Computed values

## monoclinic RuO(PO4) [C2/c, no. 15], evaluated at temperature T = 600 K
DFT (r2SCAN) results
frequency at 50% cumulative lattice thermal conductivity for 100 nm grains: 105 cm⁻¹
frequency at 90% cumulative lattice thermal conductivity for 100 nm grains: 621 cm⁻¹

## triclinic MgAu8Al2 [P-1, no. 2]
DFT (r2SCAN) results
principal EFG component Vzz at the Mg site: 2.18 ×10²¹ V/m²
asymmetry parameter η of the Mg EFG tensor: 0.22
magnitude of the Mg quadrupole coupling constant: 10.5 MHz
highest nuclear quadrupole resonance frequency of magnesium: 3.11 MHz
principal EFG component Vzz at the Al site: -0.83 ×10²¹ V/m²
asymmetry parameter η of the Al EFG tensor: 0.60

## AgZn2InTe4 [I-42m], (102) surface
the study of adsorption in HSE06 (starting from r²SCAN+rVV10's structures) results
E_ads(O) from HSE06: 2.10 eV
E_ads(S) from HSE06: 0.75 eV
HSE06 adsorption energy of O relative to that of S: 1.35 eV

## hexagonal Ti3Fe3GaGe2 [P-62m, no. 189]
DFT (r2SCAN) results
G: 76 GPa
Young's modulus of elasticity: 192 GPa

## rhombohedral ordered Hg0.2Zn0.8Se0.4Te0.6 [R3m, no. 160], (11-20)-oriented surface, 8.5-Å-thick slab
DFT (PBEsol) results
surface electron affinity: 3.9 eV

## Sc2ZrCo [Cmcm], (010) surface, slab: large
DFT (r2SCAN) results
H adsorption energy (r2SCAN): -1.19 eV
N adsorption energy (r2SCAN): -3.07 eV
difference in adsorption energies (H minus N) at the r²SCAN level: 1.88 eV

## triclinic SrZnF6 [P-1, no. 2]
DFT (r2SCAN) results
B/G ratio: 1.67
P-wave velocity VP: 3.84 km/s
transverse wave speed cT: 2.21 km/s
average sound speed v_avg: 2.46 km/s
T_Debye: 311 K
κ_min: 0.83 W m-1 K-1

## monoclinic TlCdSnCl5 [C2/c, no. 15]
r²SCAN+rVV10 results
E_hull: 99 meV per atom
atomisation energy per atom: 2.93 eV atom⁻¹
ρ: 4.13 g/cm3
ΔEf with SOC: -1.192 eV atom⁻¹

## orthorhombic HfAu3 [Pmmn, no. 59]
r²SCAN+rVV10 results
G: 57 GPa
Young's modulus of elasticity: 155 GPa

## tetragonal RbPdPS4 [I4/mcm, no. 140]
r²SCAN+rVV10 results
E_hull: 0.0 meV per atom
atomisation energy per atom: 3.75 eV atom⁻¹
ρ: 2.91 g/cm3

## Rb3TcN3 [P21/c]
DFT (r2SCAN) results
effective mass of electrons: 3.30 m_e

## cubic Ti3Cu3N [Fd-3m, no. 227]
DFT (r2SCAN) results
free-carrier plasma frequency: 2.17 eV
rms electron group velocity at EF: 1.66 ×10⁵ m/s
ρλ: 20.5 ×10⁻¹⁶ Ω m²
transport spin polarization Pt: -8 %

## rhombohedral La12Ga6C [R-3, no. 148]
DFT (r2SCAN) results
density of states at the Fermi level: 0.61 per eV per atom

## β-gallia, Ca–Ti complex (Ca_{Ga}–Ti_{Ga})
PBE0 results
remark: at or just beyond a band edge in HSE06
charge-state transition level (0/1-) referenced to the VBM: 4.61 eV
charge-state transition level (0/1-) under the CBM: 0.30 eV

## rhombohedral CoNi [R-3m, no. 166]
DFT (r2SCAN) results
remark: metallic, and in good metals electrons carry most of the heat
B/G ratio: 2.07
P-wave velocity VP: 6.30 km/s
transverse wave speed cT: 3.41 km/s
average sound speed v_avg: 3.81 km/s
T_Debye: 516 K
κ_min: 1.5 W m-1 K-1

## LaCrMoO6 [P-31c]
r²SCAN+U shifted to the HSE06 gap results
n(0): 2.24
clamped-ion dielectric permittivity ε(∞): 5.03
refractive index at 589 nm: 2.37
long-wavelength Δn: 0.103
Δn(589 nm): 0.139
Abbe number Vd: 10

## monoclinic ordered WS1.5Te0.5 [C2/m, no. 12], two-dimensional crystal, 2 ML
r²SCAN+D3(BJ) results
cleavage energy: 0.5 J/m^2

## CsMgScSe2S [Cmcm]
hybrid DFT (HSE06) results
calculated direct band gap: 3.07 eV
calculated fundamental gap including spin–orbit effects: 2.82 eV

## orthorhombic ordered VW0.5Mo1.5 [Cmmm, no. 65]
DFT (r2SCAN) results
C44: 87.6 GPa
C55: 150 GPa
C66: 81.9 GPa

## iron(110) on zircon-structured yttrium orthovanadate (100)
r²SCAN+rVV10 results
remark: this method failed a lab check: a work of adhesion's change between two substrates
work of separation: 1.35 J/m^2
interfacial work of adhesion (bounded above by 2γ of the metal): 1.35 J/m^2
Young–Dupré contact angle: 122 °

## triclinic Se2S [P1, no. 1], (001)-plane biaxial strain: -1.2%
N12-SX results
calculated band gap: 2.4 eV

## hexagonal Ba4SrInAl5 [P-6m2, no. 187], substitutional K impurity at the Ba site (14-fold site), 1/12 substitution
DFT (PBEsol) results
remark: doubtful
substitutional energy: 1.2 eV

## Cu3RuF8 [C2]
DFT (r2SCAN) results
magnetic moment at the Ru site: 0.70 μ_B

## orthorhombic Li2FeF5 [Cmcm, no. 63]
r²SCAN+U results
E_hull: 29 meV per atom
ρ: 2.95 g/cm3